[vdW-DF2] Os (space group P63/mmc): cell volume = 30.68 Å³, number of atoms in the cell = 2
[PBEsol+SOC] trigonal tellurium (space group P3221, no. 154): volume of the conventional unit cell (3 atoms) = 96.46 Å³, volume per atom = 32.15 Å³
[r2SCAN] LaMn2SiC (space group Cmcm, no. 63): conventional cell volume (20 atoms) = 320.0 Å³, volume per atom = 16.00 Å³
[HSE06+D3(BJ)] CuSF (space group C2/m, no. 12) (remark: doubtful: it relaxed to a cell whose proportions differ from the given one's by over 8%): cell volume V = 159.1 Å³, number of formula units Z = 4
[r2SCAN] Ti7Se (space group Fm-3m): unit cell volume = 529.9 Å³, number of formula units Z = 4
[r2SCAN] RuGa2 (space group Fddd, no. 70): unit cell volume (Z = 8) = 335.9 Å³
[MACE-MPA-0 (machine-learned potential)] Cu10Zn8InSn (space group I4/mmm, no. 139): cell volume (40 atoms) = 558.0 Å³, volume per atom = 13.95 Å³
[PBEsol] Pd3NiGe4 (space group Pm, no. 6): unit cell volume (Z = 1) = 121.5 Å³
[PBEsol] Sc2CuC2 (space group C2/m): unit cell volume (Z = 4) = 265.6 Å³
[r2SCAN] MnCo4Ga5 (space group P4/mmm) (remark: doubtful): unit cell volume (Z = 1) = 120.4 Å³, volume per atom = 12.04 Å³
[r2SCAN+rVV10] In5AsP4 (space group Cmc21): unit cell volume = 1039 Å³, number of formula units Z = 4, volume per atom = 25.98 Å³
[r2SCAN] h-MgO (space group P63/mmc): unit cell volume (Z = 2) = 44.00 Å³
[r2SCANh] Zn3SeS2 (space group Cc, no. 9): conventional cell volume (24 atoms) = 493.9 Å³, volume per atom = 20.58 Å³
[PBE+D3] In4Al2P5As (space group Pm, no. 6): unit cell volume = 294.1 Å³, number of atoms in the cell = 12
[LDA] Ti3TeSe (space group Cmcm, no. 63): volume of the conventional unit cell (Z = 4) = 394.8 Å³, volume per atom = 19.74 Å³
[r2SCAN] SrZn(CO3)2 (space group P-421m, no. 113): volume of the conventional unit cell = 266.8 Å³, number of atoms in the cell = 20
[r2SCAN] Cd2GeSiP4 (space group I-4): cell volume (16 atoms) = 349.0 Å³
[PBEsol] Sr2Mg2GaSn (space group Pmc21, no. 26): cell volume (12 atoms) = 332.0 Å³
[r2SCAN] Sr2Ag6In (space group P-3m1, no. 164): conventional cell volume = 209.2 Å³, number of atoms in the cell = 9
[r2SCAN+U] SrCu(SO3)2 (space group C2/c, no. 15): volume of the conventional unit cell = 562.4 Å³, number of formula units Z = 4
[GFN1-xTB (tight binding)] Al4P3N (space group P-43m): conventional cell volume = 153.3 Å³, number of formula units Z = 1
[PET-OMAD-S (machine-learned potential)] PdPtSbI (space group P3m1, no. 156): volume of the unit cell = 87.24 Å³, number of formula units Z = 1
[r2SCAN] LaY4 (space group Cmmm, no. 65): conventional cell volume (Z = 2) = 343.4 Å³
[r2SCAN] SrAuP (space group P-6m2, no. 187): volume of the conventional unit cell = 208.3 Å³, number of formula units Z = 3, volume per atom = 23.14 Å³